Computed values

Task: estimate the HSE06 result for HfTi2SiO8 in Cmm2, no. 35.
Answer: conventional cell volume (24 atoms) 244.5 Å³

Task: estimate the optB86b-vdW result for WAl4 in Cm, no. 8.
Answer: volume of the conventional unit cell 481.5 Å³ and number of atoms in the cell 30

Q: What does r2SCAN+D3(BJ) give for C7H6N2O8 in C2?
A: The unit cell volume is 885.4 Å³, the number of formula units Z is 4 and the volume per atom is 9.624 Å³.

Q: What does r2SCAN give for chalcopyrite copper aluminum diselenide in I-42d, no. 122?
A: The unit-cell volume (16 atoms) is 345.0 Å³ and the volume per atom is 21.56 Å³.

Task: estimate the LDA result for GaAlNP in P3m1.
Answer: unit-cell volume 59.10 Å³ and number of atoms in the cell 4

Task: estimate the r2SCAN result for Ba2Au in R-3m, no. 166.
Answer: unit cell volume (hexagonal axes) 452.2 Å³ and number of formula units Z 3

Q: What does PET-OMat-S (machine-learned potential) give for WCu2Ni in Pmmm, no. 47?
A: The unit cell volume (4 atoms) is 50.74 Å³.

Task: estimate the r2SCAN result for LiBa2NpO6 in C2/m, no. 12.
Answer: volume of the unit cell (Z = 2) 294.2 Å³

Task: estimate the r2SCAN+SOC result for TiNbGe4 in F222.
Answer: unit cell volume 384.3 Å³ and number of atoms in the cell 24

Task: estimate the r2SCAN result for Fe5Pd in Cmmm, no. 65.
Answer: unit cell volume (12 atoms) 149.9 Å³

Q: What does r2SCAN+rVV10 give for Ag2GeP2 in I-42d, no. 122?
A: The volume of the conventional unit cell (Z = 4) is 379.4 Å³.

Q: What does PBEsol give for Sc2Al2C2Ge in R3m, no. 160?
A: The cell volume (hexagonal axes, Z = 3) is 340.9 Å³.